Calculated properties

Crystal	Space group	Functional	Remark	Result
Ag2Cr2SbS6	C2/m	HSE06	-	electronic contribution to the dielectric constant 7.26; refractive index n 2.69; birefringence Δn 0.438; R (below E_g) 0.210; electronic polarisability 40.3 Å³ per formula unit
Fm-3m Au(110) on R-3m KSmS2(10-14)	-	r²SCAN+rVV10	this method failed a lab check: work of separation	work of separation 1.23 J/m^2
CsCuZnTe2	Cmme	r²SCAN	-	r2SCAN gap without SOC 1.76 eV
YFe2Ni	R-3m	r²SCAN	-	saturation magnetic polarisation J_s 0.97 T; Fermi-level spin polarization -45 %